compound; symmetry; system; theory; remark; result
kesterite Ag2ZnSnTe4; -; -; r2SCAN+rVV10 shifted to the HSE06 gap; -; "calculated E_onset − E_g 0.10 eV; direct-transition absorption onset at α = 10 × 10⁴ cm⁻¹ 1.70 eV; direct absorption coefficient at 589 nm 35 per μm; photovoltaic efficiency limit of a 0.5 μm film from direct optical transitions 26.8 %"
triclinic C26H10F8; P-1, No. 2; -; r2SCAN+rVV10; -; "⟨q_Bader⟩(C) 0.18 e; ⟨q_Bader⟩(H) 0.06 e; ⟨q_Bader⟩(F) -0.67 e"
orthorhombic Sr3PbSe4; Pmmm, No. 47; -; r2SCAN+rVV10 shifted to the HSE06 gap; -; "long-wavelength index of refraction 2.53; electronic part of the relative permittivity (ε_el) 6.42; index of refraction at 589 nm 2.83; birefringence Δn at long wavelengths 0.189; birefringence at 589 nm 0.479; direct-transition absorption onset at α = 1 × 10⁴ cm⁻¹ 2.62 eV"
MgZn2Te3; Cc; electrons; r2SCAN + SOC; -; "maximum power factor divided by relaxation time at room temperature with a Seebeck coefficient magnitude of at least 100 μV/K 1.5 ×10¹⁰ W/(m K² s); maximum power factor divided by relaxation time at 600 K with a Seebeck coefficient magnitude of at least 100 μV/K 27 ×10¹⁰ W/(m K² s)"
monoclinic C7H8BrNO2S; P2_1/c, No. 14; -; r2SCAN+rVV10; -; "⟨q_Bader⟩(C) 0.00 e; ⟨q_Bader⟩(H) 0.14 e; ⟨q_Bader⟩(O) -1.40 e; ⟨q_Bader⟩(N) -1.41 e; ⟨q_Bader⟩(S) 3.13 e; ⟨q_Bader⟩(Br) -0.09 e"
cubic Ti3Zn; Pm-3m, No. 221; -; DFT (r2SCAN); -; calculated energy band gap 0.00 eV
SrCaY2Se4; P2/m; -; r2SCAN+rVV10; -; calculated energy band gap 0.00 eV
Li2IrIn; F-43m; -; DFT (r2SCAN); -; "C_abs/V of a small sphere in water (400–700 nm) 24 μm²/μm³; C_abs/V of a small sphere in water (700–1350 nm) 4.2 μm²/μm³"
NbRhCuIn; F-43m; V substituting for Nb, 1 in 8; AM05; -; calculated highest occupied to lowest unoccupied eigenvalue gap 0.052 eV
Ta2CoB2; Immm; -; DFT (r2SCAN); -; V/N 10.9 Å³/atom
Zn4Se3S; R3m; S on Zn's site, site 3a at 0 0 0; DD-RSH-CAM; -; "(+/2+) double donor level above the valence band 0.23 eV; (+/2+) double donor level below the conduction band 2.86 eV; (0/+) donor level above the valence band 0.68 eV; (0/+) donor level below the conduction band 2.42 eV; (2-/0) transition level above the valence band 1.83 eV; (2-/0) transition level below the conduction band 1.26 eV"
monoclinic AgTiO(AsO4); C2/c, No. 15; -; r2SCAN + SOC; The holes are so heavy that they may hop rather than move in bands, which the calculation assumes; "undoped Seebeck coefficient along the best-conducting direction at 900 K -865 uV/K; Seebeck coefficient α without doping (second most conductive axis, T = 900 K) -676 uV/K; thermoelectric power of the undoped crystal along its least conducting principal axis at 900 K -158 uV/K"
low quartz (silicon(IV) oxide); -; O self-interstitial neighboring an O self-interstitial; PBE0; -; "binding energy (O_i^{0} + O_i^{+} -> (O_i–O_i)^{+}, positive if bound) 1.67 eV; binding energy (O_i^{0} + O_i^{0} -> (O_i–O_i)^{0}, positive if bound) 1.99 eV; binding energy (O_i^{-} + O_i^{0} -> (O_i–O_i)^{-}, positive if bound) 1.88 eV; binding energy (O_i^{-} + O_i^{-} -> (O_i–O_i)^{2-}, positive if bound) 0.78 eV"
orthorhombic Mg2RhAg2; Cmmm, No. 65; -; DFT (r2SCAN); -; density of states at the Fermi level 0.26 per eV per atom
schafarzikite-type zinc antimonite; -; Li-for-Zn substitution; r2SCAN with HSE06 band edges; further charges may be stable; "unpaired electron count at charge 0 1; unpaired electron count at charge -1 0.00"
cubic MnAu2Ga; Fm-3m, No. 225; -1.2% [110] uniaxial strain; SCAN+rVV10; -; total magnetic moment per atom 1.04 μB per atom